Task: estimate the r²SCAN+rVV10 result for Hf4AsN4Br2 (R-3m).
Answer: shear modulus 32 GPa and Young's modulus 84 GPa

Q: What does r²SCAN+rVV10 give for monolayer SnS on Ti(0001) (remark: the sheet didn't stay whole)?
A: The unrelaxed work of separation is 5.061 J/m², the work function of the contact is 4.633 eV and the change of vacuum level on adding the sheet is -0.306 eV.

Task: estimate the r²SCAN+rVV10 result for CuAu3 (100) [Pm-3m] grown on BaWO4 (001) [I41/a] (remark: this method failed a lab check: work of separation).
Answer: work of separation 0.82 J/m²

Task: estimate the r²SCAN+rVV10 result for BaCu2SiSe3S (P1).
Answer: distance to the next valence band 0.67 eV

Task: estimate the rev-vdW-DF2 result for Br6 Ge1 Mn2 (P-31m) (remark: doubtful).
Answer: mean electron mass 4.17 electron masses

Q: What does r²SCAN+rVV10 give for K2 Np1 S4 Sc1 (P2/m)?
A: The field gradient Vzz (Sc) is 0.94 ×10²¹ V/m², the field gradient's asymmetry (Sc) is 0.36, the quadrupole coupling size (Sc) is 5.02 MHz and the highest NQR line (Sc) is 1.06 MHz.

Q: What does r²SCAN+rVV10 give for C16H18CuN4O12 (P-1)?
A: The bulk modulus is 27 GPa.

Q: What does r²SCAN give for Se1 Te1 Zn2 (P3m1)?
A: The powder d is 21.2 pm/V, the largest d with pump and harmonic polarised alike is 47.7 pm/V and the Miller ratio is 0.095 pm/V.